DFT results

Formula; Space group; Case; Method; Remark; Result
Sr2YOsO6; P21/c; -; r2SCAN; -; "elastic constant (C44) 68.6 GPa; elastic constant (C55) 61.0 GPa; elastic constant (C66) 97.4 GPa; elastic constant (C15) -3.5 GPa; elastic constant (C25) 1.4 GPa; elastic constant (C35) -0.2 GPa"
ZrTi2N4; Cmcm, #63; p-type carriers; r2SCAN + spin-orbit coupling; The undoped crystal's own electrons and holes change the coefficient by 10 μV/K or more up to 10²¹ per cm³ at 300 K, up to 10²¹ at 600 K and up to 10²¹ at 900 K, and the second set's often at heavier doping and lower temperature too. Those values hang on the overlap, and on giving electrons and holes the same relaxation time. r2SCAN can close a real gap. HSE06 gives these bands no gap; "Seebeck coefficient at 600 K (doping 1e+18 per cm³) 3 μV/K; Seebeck coefficient at 600 K (doping 1e+19 per cm³) 4 μV/K; Seebeck coefficient at 600 K (doping 1e+20 per cm³) 6 μV/K; Seebeck coefficient at 600 K (doping 1e+21 per cm³) 31 μV/K"
La3Pt4Si4; Immm, #71; -; r2SCAN; -; "width of hyperbolic range 0.00 eV; mean interband ε2 from 800 to 2500 nm 30"
NiAs2O6; P-31m, #162; -; r2SCAN+U; -; "elastic constant (C11) 406 GPa; elastic constant (C12) 165 GPa; elastic constant (C13) 75.5 GPa; elastic constant (C33) 229 GPa; elastic constant (C44) 70.3 GPa; elastic constant (C15) 0.0 GPa"
Bi2MgS4; Fd-3m, #227; -; r2SCAN shifted to the HSE06 gap + spin-orbit coupling; -; "refractive index at long wavelengths 3.02; electronic permittivity 9.14; refractive index at 589 nm 3.66; onset of direct absorption at 1 per μm 2.30 eV; calculated onset above band gap 0.57 eV; onset of direct absorption at 10 per μm 2.38 eV"
La2Rh4SnSb3; P-4m2, #115; -; r2SCAN; -; "mean Bader basin volume (La) 22.4 Å³; mean Bader basin volume (Rh) 21.2 Å³; mean Bader basin volume (Sn) 20.0 Å³; mean Bader basin volume (Sb) 22.5 Å³"
Mg3MoN3; Cmcm, #63; at 600 K; r2SCAN; -; "frequency below which heat is carried (50%) 78 cm-1; frequency below which heat is carried (90%) 250 cm-1"
Sc4InSnN; Cmcm, #63; -; r2SCAN; -; "nearest neighbours (Sc–N) 2.19 Å; nearest neighbours (Sc–Sn) 3.03 Å; nearest neighbours (Sc–In) 3.04 Å"
TiPtS2Se2; P-3m1; at 3 GPa; BEEF-vdW; -; lowest optical phonon at the zone centre (negative if imaginary) 39.88 cm⁻¹
TaNb3C2P2; P3m1, #156; -; PET-OMat-S (machine-learned potential); -; volume 13.8 Å³/atom
Sr4PdPt; I4_1/amd, #141; -; r2SCAN; -; "wavelength (dip in reflectance) 390 nm; reflectance (dip in reflectance) 19 %"
Ag6AuF12; P-1, #2; -; r2SCAN; -; "elastic constant (C45) 2.1 GPa; elastic constant (C46) 1.5 GPa; elastic constant (C56) 5.2 GPa"
SrCu2Ga5; Immm; -; r2SCAN; -; "unscreened plasma energy of free electrons 5.52 eV; least unscreened plasma energy over polarisations 4.83 eV; lowest plasmon 13.46 eV; plasmonic quality −ε1/ε2 at 633 nm 0.33; sunlight absorbed by an opaque piece 32 %; daylight through a 10 nm film 13 %"
LaCoIrO6; P312, #149; -; r2SCAN+U and HSE06; signs depend on the cell's orientation; "piezoelectric strain coefficient (d14) -10.7 pC/N; piezoelectric strain coefficient (d22) -2.7 pC/N"
MnAl2Ge; Cmcm, #63; spins alternating (100) planes; LDA; -; calculated band gap 0.00 eV
Cu3Au-type MnNi3; -; single copper impurity atom; r2SCAN; it replaces Ni; "heat of solution at saturation 0.14 eV; change of volume 1.2 Å³ per solute atom; solute moment 0.1 μB"
Mn4GeSe2; P-3m1, #164; -; HSE06; -; calculated least direct gap 2.14 eV
C14 TiCr2; P6_3/mmc, #194; -; vdW-DF2; -; "spin moment of Ti 0.00 μB; spin moment of Cr 0.00 μB"
PdSe2(001) with a V2AlC(0001) overlayer; -; -; r2SCAN+rVV10 with HSE06 band edges; this method failed a lab check: a barrier's change between two metals on one substrate; hole barrier 0.287 eV
Ti2MnCu; P4/mmm, #123; -; r2SCAN; -; magnetic moment 0.00 μB/atom
Rb2ScPuTe4; P2/m, #10; -; r2SCAN+rVV10; -; volume 36.2 Å³/atom
Ga0.938Cu0.062N; P63mc; random alloy; r2SCAN; -; "mean sizes of spin moments in atomic spheres (Cu) 0.75 μB; mean sizes of spin moments in atomic spheres (N) 0.06 μB"
C12H15NO8S; P2_1, #4; -; r2SCAN+rVV10; -; "electrons per atom (filled shells, N 2p) 3.4; band centre from the valence band top (filled shells, N 2p) -4.57 eV; electrons per atom (filled shells, S 3p) 1.5; band centre from the valence band top (filled shells, S 3p) -6.80 eV"
Er6Cu16Al7; Fm-3m; -; r2SCAN; metallic, and in good metals electrons carry most of the heat; "electronic thermal conductivity by Wiedemann Franz at 300 K 13 W/(m K); bulk over shear modulus 1.71; longitudinal sound speed 4.82 km/s; transverse sound speed 2.76 km/s; mean sound speed 3.07 km/s; Debye temperature 366 K; minimum lattice thermal conductivity 0.92 W/(m K)"
Co(SO4)2; C2/m, #12; -; r2SCAN+U+rVV10; -; "field gradient Vzz (Co) -11.3 ×10²¹ V/m²; field gradient's asymmetry (Co) 0.49; quadrupole coupling size (Co) 115 MHz; highest NQR line (Co) 24.0 MHz; field gradient Vzz (S) -5.03 ×10²¹ V/m²; field gradient's asymmetry (S) 0.04"
NaPd4P2; Cmmm, #65; -; r2SCAN; -; "states at the Fermi level per eV per atom of its element (Pd 4d) 0.29; states at the Fermi level per eV per atom of its element (P 3p) 0.41"
PtNiS4; P2/m; -; r2SCAN+D3(BJ); doubtful; lattice constant a 4.970 Å
CuInNpSe3; Cmcm; -; r2SCAN+rVV10; -; "electron mass (along c) 2.5 m_e; electron mass (along a) 2.8 m_e; electron mass (along b) 4.1 m_e"
monoclinic Li2SnO3; -; -; HSE06; -; calculated band gap 5.10 eV
BaPdO3; P6_3mc, #186; +2.4% uniaxial strain along [11-20]; r2SCAN; -; static dielectric constant 15.3
Y2Pd12Ge7; P-3, #147; -; r2SCAN; -; "density 9.41 g/cm³; energy above competing phases -2 meV/atom; cohesive energy 4.72 eV/atom; states at Fermi level 0.29 per eV per atom"
C21H24O11; P1, #1; -; r2SCAN+rVV10; -; formation energy -0.42 eV/atom